Simulation summary

## Ag<sub>2</sub>SrTe<sub>2</sub> (No. 139)
r2SCAN meta-GGA results
bulk modulus: 45 GPa

## Bi3Mn4O12(NO3) (P312)
r²SCAN+U+rVV10 results
bulk modulus: 100 GPa

## In<sub>2</sub>Hg<sub>3</sub>Se<sub>6</sub> (No. 146)
r²SCAN+rVV10 results
bulk modulus: 34 GPa

## In6GaAlN8 (P3m1)
GFN1-xTB (tight binding) results
bulk modulus: 82 GPa

## Al<sub>4</sub>GeO<sub>8</sub> (No. 12)
r2SCAN meta-GGA results
bulk modulus: 193 GPa

## K3RbGe2As4 (Cm)
DFT (PBEsol) results
bulk modulus: 21 GPa

## InPt<sub>2</sub>CaSi (No. 129)
r2SCAN meta-GGA results
bulk modulus: 117 GPa

## GaRhNiCa<sub>2</sub> (No. 44)
r2SCAN meta-GGA results
bulk modulus: 73 GPa

## La<sub>4</sub>Sb<sub>2</sub>N<sub>2</sub>Se (No. 12)
r²SCAN+rVV10 results
bulk modulus: 41 GPa

## SnZr<sub>4</sub>C<sub>3</sub> (No. 194)
r2SCAN meta-GGA results
bulk modulus: 170 GPa

## orthorhombic W<sub>2</sub>C
r2SCAN meta-GGA results
bulk modulus: 353 GPa

## CoFeMn<sub>2</sub>Y<sub>2</sub>Ge<sub>4</sub> (No. 21)
DFT (PBEsol) results
bulk modulus: 133 GPa

## LiLuF4 (P4/nbm)
r2SCAN meta-GGA results
bulk modulus: 95 GPa
experiment: LiLuF4 (scheelite, I41/a): bulk modulus 85 GPa (298 K, Birch-Murnaghan fit, synchrotron powder XRD)

## AlCuSeS (No. 24)
r2SCAN meta-GGA results
bulk modulus: 80 GPa

## AlCo<sub>2</sub>La<sub>2</sub> (No. 15)
r2SCAN meta-GGA results
bulk modulus: 61 GPa

## Li3RhF6 (R-3)
r2SCAN meta-GGA results
bulk modulus: 57 GPa

## TaNa<sub>3</sub>Se<sub>2</sub>S<sub>2</sub> (No. 42)
HSE06 hybrid DFT results
bulk modulus: 22 GPa

## 12R-Mn<sub>3</sub>CeBa<sub>4</sub>O<sub>12</sub>
r²SCAN+U results
bulk modulus: 124 GPa

## Co<sub>5</sub>Fe<sub>3</sub>P<sub>6</sub>O<sub>24</sub> (No. 2)
r²SCAN+U results
bulk modulus: 124 GPa

## CrMoAs<sub>2</sub> (No. 26)
r2SCAN meta-GGA results
bulk modulus: 110 GPa

## NaMgPSO<sub>3</sub>·9H<sub>2</sub>O (No. 4)
r²SCAN+rVV10 results
bulk modulus: 35 GPa

## CaLaV2O6 (Pm)
r²SCAN+U results
bulk modulus: 186 GPa

## YNaSiO<sub>4</sub> (No. 62)
r2SCAN meta-GGA results
bulk modulus: 104 GPa

## C<sub>18</sub>H<sub>22</sub>N<sub>4</sub>O<sub>4</sub> (No. 2)
r²SCAN+rVV10 results
bulk modulus: 20 GPa